r2SCAN+D4 run on niobium oxide trichloride (P42nm) finished: density = 3.04 g/cm³, energy above competing phases = -21 meV/atom [experiment: NbOCl3 (P42/mnm): density = 3.05 g/cm³]
DFT-r2SCAN run on sodium rhenate(VII) (Cmcm) finished: electronic permittivity by r2SCAN = 2.56
DFT-r2SCAN run on MgSnF6 (Fm-3m) finished: energy of formation = -3.16 eV per atom
DFT-r2SCAN run on B-Ta2O5 (C2/c), +1.2% biaxial strain in the (001) plane finished: hole mass (harmonic mean over directions) = 4.799 m_e, energy relative to the unstrained cell = 2.843 meV/atom, mean in-plane stress, positive in tension = 3.408 GPa